AlNNiSc in P4/nmm by PBEsol+DMFT → largest paramagnetic-state d-shell local moment at long times 0.067 Bohr magnetons, largest instantaneous d-shell moment m<sub>inst</sub> 0.945 Bohr magnetons, mass enhancement m*/m 1.182
Se<sub>3</sub>V<sub>2</sub> in R-3c by PBEsol+DMFT → largest paramagnetic-state d-shell local moment at long times 1.290 Bohr magnetons, largest instantaneous d-shell moment m<sub>inst</sub> 2.172 Bohr magnetons, mass enhancement m*/m 2.797
Cr3N in P-6m2 by PBEsol+DMFT → largest paramagnetic-state d-shell local moment at long times 0.707 Bohr magnetons, largest instantaneous d-shell moment m<sub>inst</sub> 2.210 Bohr magnetons, mass enhancement m*/m 1.585
MnN<sub>2</sub>Se<sub>2</sub> in P-3m1, under biaxial strain of -1.5% in the (0001) plane by PBEsol+DMFT → largest paramagnetic-state d-shell local moment at long times 3.338 Bohr magnetons, largest instantaneous d-shell moment m<sub>inst</sub> 3.558 Bohr magnetons
CrRh<sub>3</sub> in Pm-3m, Fe atom occupying a Cr lattice site, substituted fraction x = 1/8 by PBEsol+DMFT → largest paramagnetic-state d-shell local moment at long times 2.681 Bohr magnetons, largest instantaneous d-shell moment m<sub>inst</sub> 2.904 Bohr magnetons
Pt3Fe4 in R3 by PBEsol+DMFT → largest paramagnetic-state d-shell local moment at long times 2.537 Bohr magnetons, largest instantaneous d-shell moment m<sub>inst</sub> 2.789 Bohr magnetons
AuCuFePt in I-4m2 by PBEsol+DMFT → largest paramagnetic-state d-shell local moment at long times 2.807 Bohr magnetons, largest instantaneous d-shell moment m<sub>inst</sub> 2.932 Bohr magnetons
Ni<sub>2</sub>O<sub>6</sub>RuTa in R3 by PBEsol+DMFT → largest paramagnetic-state d-shell local moment at long times 1.874 Bohr magnetons, largest instantaneous d-shell moment m<sub>inst</sub> 1.914 Bohr magnetons